Simulation summary

| Formula | Symmetry | Method | Result |
|---|---|---|---|
| fct iron platinum | - | revTPSS | cell volume 26.97 Å³; number of formula units Z 1 |
| cubic FeNi2Ge | No. 225 | DFT-r2SCAN | volume of the unit cell 186.4 Å³; number of formula units Z 4; volume per atom 11.65 Å³ |
| tetragonal CaPd2P2 | No. 139 | DFT-PBEsol | unit cell volume (Z = 2) 162.7 Å³; volume per atom 16.27 Å³ |
| tetragonal Ba2SeH2 | No. 139 | SCAN | unit-cell volume (Z = 2) 244.5 Å³ |